Computed values

Task: estimate the r2SCAN+rVV10 result for Cu2HgSnSe4 in Pmn21, No. 31 (at 300 K).
Answer: κph 1.7 W m⁻¹ K⁻¹, isotopically pure lattice thermal conductivity 1.7 W m⁻¹ K⁻¹, phonon thermal conductivity for a grain size of 100 nm 1.0 W m⁻¹ K⁻¹, lattice thermal diffusivity αL 1.0 mm²/s, ρc_v 1.64 MJ/(m³ K) and anharmonic phonon linewidth as a percentage of phonon frequency (weighted by heat capacity) 4.8

Q: What does HSE06 give for δ-AuSn (-0.5% uniaxial strain along [11-20]) (remark: doubtful: differences from other cells or methods may come from unequal k-meshes, smearings or other settings)?
A: The strain energy is 0.141 meV per atom and the uniaxial normal stress (compression negative) is -0.379 GPa.

Task: estimate the HSE06 result for ordered Si0.5Ge0.5 in P-4m2, No. 115 (+1.5% biaxial strain in the (100) plane).
Answer: cell length c 11.25 Å, D_calc 3.829 g/cm³, average nearest-neighbour interatomic distance 2.406 Å, minimum distance from Ge to its nearest neighbors 2.412 Å, d_max from Ge to its first coordination shell 2.463 Å and strain along the (100) plane normal -0.587 %

Task: estimate the r²SCAN result for the (100) surface of CoPdNi in C2/m, No. 12 (10.6 Å film).
Answer: total magnetic moment per atom 1.03 μB/atom

Q: What does r2SCAN+rVV10 give for KVH2Cl8 in P-1, No. 2?
A: The abs(CQ) for V is 1.52 MHz, the highest V NQR frequency is 0.320 MHz, the hydrogen electric field gradient (Vzz) is 2.14 ×10²¹ V/m², the (Vxx − Vyy)/Vzz at the H site is 0.02, the abs(CQ) for H is 0.148 MHz and the highest H NQR frequency is 0.112 MHz.

Task: estimate the r²SCAN result for tetragonal Fe3B in I-4 (at 600 K) (remark: metallic, and in good metals electrons carry most of the heat; the lattice part leaves out scattering by electrons, so may be too high).
Answer: intragranular κ_lat along the a axis (grain size 100 nm) 3.6 W m⁻¹ K⁻¹, κL along b in a single 100 nm grain 3.6 W m⁻¹ K⁻¹ and c-axis κph within one 100 nm crystallite 4.4 W m⁻¹ K⁻¹

Q: What does r²SCAN give for Mg3Pd4 in R-3, No. 148?
A: The imaginary part of the interband dielectric function at 3 eV is 7.7 and the imaginary part of the interband dielectric function at 5 eV is 4.5.

Task: estimate the r2SCAN and HSE06 result for SrMn2As2 in I4/mmm, No. 139.
Answer: highest polar longitudinal optical phonon frequency 248 cm-1

Q: What does r2SCAN with HSE06 band edges give for V_Zn in BaZn2Si2O7 in Cmcm, No. 63 (remark: further charges may be stable)?
A: The luminescence band width at 300 K for capture of an electron by the defect with charge -1 is 0.79 eV.

Task: estimate the r²SCAN result for Au8Li in I4/mmm.
Answer: atomic volume 17.0 Å^3/atom

Q: What does PBEsol give for AgFe2GaTe4 in Aem2 (remark: not the ground state)?
A: The total magnetic moment per atom is 0.82 μB/atom.

Q: What does r2SCAN+rVV10 give for Tl3Nd2DySe6 in C2/m, No. 12?
A: The ΔHf is -1.59 eV/atom.

Task: estimate the r2SCAN+rVV10 result for the (11-20) surface of ZnIn2S4 in R3m, No. 160.
Answer: surface energy σ 0.70 J/m²

Q: What does r²SCAN give for neutral V_Ru in HfCrRuAl in F-43m, No. 216 (32-atom cell, from the pure elements)?
A: The formation energy E_f is 3.26 eV.

Task: estimate the r2SCAN+rVV10 result for LiLaSe2 in R-3m.
Answer: average Bader charge of Li 0.91 e, average Bader charge of La 1.83 e and average Bader charge of Se -1.37 e

Q: What does r2SCAN+D3(BJ)-ATM give for YScB4 in Pmmm (1 + 1 superlattice)?
A: The atomic volume is 11.0 Å^3/atom.

Task: estimate the r²SCAN result for the (10-12) surface of MnCoGa in P-3m1, No. 164.
Answer: WF 4.29 eV

Q: What does r²SCAN give for Mn2FeInC in P4/mmm, No. 123?
A: The DOS at EF is 0.22 per eV per atom.

Q: What does r²SCAN give for BiMgSc2O6 in R3, No. 146?
A: The mh (∥ ab) is 9.1 m₀ and the effective mass of holes in the c direction is 24 m₀.

Q: What does PBEsol give for NbAsS in Immm (-1.5% uniaxial strain along [001])?
A: The N(E) within ~0.2 eV of EF is 0.731 states/eV per atom, the strain energy is 1.877 meV per atom and the uniaxial normal stress (compression negative) is -2.357 GPa.

Q: What does r²SCAN give for MnSn2Te3 in Pnma, No. 62?
A: The mean-field critical temperature is 171 K, the Weiss temperature θW is -209 K and the magnon band width is 19 meV.

Task: estimate the r2SCAN with HSE06 band edges result for H_i in Ca3AlN3 in P21/c, No. 14 (remark: further charges may be stable).
Answer: transition level ε(+1/-1) measured from the VBM 2.43 eV and transition level ε(+1/-1) measured down from the CBM 1.21 eV

Q: What does r²SCAN give for ZrO2 covered by V3Zr (remark: a learned potential made the glass; this method failed a lab check: effective work function on HfO₂)?
A: The EWF is 3.79 eV.

Task: estimate the r2SCAN+rVV10 with HSE06 band edges result for H_i in LaInGeS4 in P21, No. 4.
Answer: zero-phonon line (ZPL) for electron capture at q = 0 1.25 eV, Franck-Condon shift dFC for capture of an electron by a center of charge 0 0.94 eV, average phonon energy for electron capture in charge state 0 14 meV, S (Huang–Rhys, lower bound) for e⁻ capture at q = 0 66.1 and classical electron capture barrier for charge state 0 0.03 eV

Q: What does r²SCAN give for Ca3F7 in C2/m?
A: The formation energy relative to the convex hull is 70 meV per atom, the cohesive energy is 5.00 eV/atom and the D_calc is 3.30 g/cm³.

Q: What does r2SCAN+rVV10 give for the SrHg(110)/AlAs(110) interface (remark: this method failed a lab check: work of separation)?
A: The interface separation energy is 1.43 J/m².

Task: estimate the r²SCAN result for Rb2LiLa(BO3)2 in P21/c, No. 14.
Answer: lithium electric field gradient (Vzz) 0.128 ×10²¹ V/m², (Vxx − Vyy)/Vzz at the Li site 0.35, abs(CQ) for Li 0.124 MHz, highest Li NQR frequency 0.063 MHz, lanthanum electric field gradient (Vzz) -14.4 ×10²¹ V/m² and (Vxx − Vyy)/Vzz at the La site 0.39

Task: estimate the r2SCAN + spin-orbit coupling result for TaFe4Ag in F-43m, No. 216.
Answer: m_orb(Ta) for M ∥ a -0.068 μ_B, m_orb(Fe) for M ∥ a 0.060 μ_B and m_orb(Ag) for M ∥ a -0.005 μ_B

Q: What does r2SCAN+U give for KSrCrO4 in Pnma, No. 62?
A: The average electron effective mass is 4.90 m₀.

Q: What does HSE06 + spin-orbit coupling give for As5Te7I in Cm?
A: The undoped electrical conductivity over relaxation time at 300 K is 5.7e-05 ×10¹⁸ per Ω m s, the undoped electrical conductivity over relaxation time at 600 K is 0.044 ×10¹⁸ per Ω m s and the undoped electrical conductivity over relaxation time at 900 K is 0.46 ×10¹⁸ per Ω m s.

Q: What does r2SCAN+U give for Ca3ZnMnO6 in R-3c, No. 167 (at 300 K)?
A: The intragranular κ_lat along the a axis (grain size 100 nm) is 2.4 W m⁻¹ K⁻¹, the κL along b in a single 100 nm grain is 2.4 W m⁻¹ K⁻¹ and the c-axis κph within one 100 nm crystallite is 4.4 W m⁻¹ K⁻¹.

Q: What does r²SCAN give for chalcopyrite MgSiP2?
A: The average total dielectric constant (electronic + ionic) is 10.1, the mean polar phonon frequency is 55 meV and the ⟨ħω_ph⟩ is 37 meV.